## YSnF<sub>7</sub> in P2<sub>1</sub>
GW (G₀W₀@r²SCAN) results
calculated smallest direct gap: 9.89 eV
quasi-particle pole strength at the valence band top: 0.80
Z<sub>CBM</sub>: 0.87
bandgap calculated with spin–orbit coupling (SOC): 9.89 eV
calculated min. direct gap (incl. SOC): 9.89 eV

## bertrandite (Be<sub>4</sub>Si<sub>2</sub>O<sub>7</sub>(OH)<sub>2</sub>)
HSE06 hybrid DFT results
calculated smallest direct gap: 7.99 eV
bandgap calculated with spin–orbit coupling (SOC): 7.82 eV

## Cs<sub>6</sub>CaCl<sub>8</sub> in R-3
r²SCAN+rVV10 results
calculated smallest direct gap: 5.39 eV

## Cs<sub>2</sub>ScGaS<sub>4</sub> in Fddd
HSE06 hybrid DFT results
calculated smallest direct gap: 3.89 eV
bandgap calculated with spin–orbit coupling (SOC): 3.89 eV